First-principles data

SrV3B4O12 [P1, triclinic] / PBEsol+U (remark: signs depend on the cell's orientation) / piezoelectric strain constant d31: 0.2 pC/N / piezoelectric strain constant d32: -0.1 pC/N / piezoelectric strain constant d33: -2.0 pC/N / piezoelectric strain constant d34: 6.6 pC/N / piezoelectric strain constant d35: -9.3 pC/N / piezoelectric strain constant d36: -3.2 pC/N
MnSe [P63mc, hexagonal] / r²SCAN and HSE06 (remark: signs depend on the cell's orientation) / piezoelectric strain constant d15: -5.6 pC/N / piezoelectric strain constant d31: -3.0 pC/N / piezoelectric strain constant d33: 5.3 pC/N
V3MgO6 [P1, triclinic] / r²SCAN+U and HSE06 (remark: signs depend on the cell's orientation) / piezoelectric strain constant d31: 1.6 pC/N / piezoelectric strain constant d32: 10.4 pC/N / piezoelectric strain constant d33: 1.5 pC/N / piezoelectric strain constant d34: -9.7 pC/N / piezoelectric strain constant d35: -13.2 pC/N / piezoelectric strain constant d36: 13.0 pC/N
ZnIn2TeS3 [P1] / r²SCAN+rVV10 and r²SCAN (remark: signs depend on the cell's orientation) / piezoelectric strain constant d21: -0.8 pC/N / piezoelectric strain constant d22: -1.1 pC/N / piezoelectric strain constant d23: 1.4 pC/N / piezoelectric strain constant d24: 4.5 pC/N / piezoelectric strain constant d25: 7.6 pC/N / piezoelectric strain constant d26: -1.2 pC/N
SrZrSi2O7 [C2] / DFT-r2SCAN (remark: signs depend on the cell's orientation) / piezoelectric strain constant d14: 3.0 pC/N / piezoelectric strain constant d16: 9.0 pC/N / piezoelectric strain constant d21: 0.7 pC/N / piezoelectric strain constant d22: -0.6 pC/N / piezoelectric strain constant d23: -1.5 pC/N / piezoelectric strain constant d25: 0.9 pC/N
CdBeTe2 [Pna21] / r²SCAN+rVV10 and r²SCAN (remark: signs depend on the cell's orientation) / piezoelectric strain constant d15: 3.1 pC/N / piezoelectric strain constant d24: 2.0 pC/N / piezoelectric strain constant d31: 0.5 pC/N / piezoelectric strain constant d32: 0.5 pC/N / piezoelectric strain constant d33: -0.3 pC/N
Mg2ZnP2 [P3m1] / DFT-r2SCAN (remark: signs depend on the cell's orientation) / piezoelectric strain constant d15: -30.5 pC/N / piezoelectric strain constant d22: 4.2 pC/N / piezoelectric strain constant d31: 7.6 pC/N / piezoelectric strain constant d33: -24.8 pC/N
NbTiBiO6 [P1, triclinic] / DFT-r2SCAN (remark: signs depend on the cell's orientation) / piezoelectric strain constant d31: 0.3 pC/N / piezoelectric strain constant d32: -3.3 pC/N / piezoelectric strain constant d33: -0.9 pC/N / piezoelectric strain constant d34: 8.4 pC/N / piezoelectric strain constant d35: 3.4 pC/N / piezoelectric strain constant d36: -1.7 pC/N
CuIn5Se4S4 [P-42m] / r²SCAN+rVV10 and r²SCAN (remark: signs depend on the cell's orientation) / piezoelectric strain constant d14: -14.1 pC/N / piezoelectric strain constant d36: -7.6 pC/N